orthorhombic intermetallic Pt<sub>2</sub>Fe<sub>3</sub> (No. 71) / GGA-PBE / cell volume V (10 atoms) 136.3 Å³